UNiAs2 (P4/nmm)
functional: r²SCAN
G: 42 GPa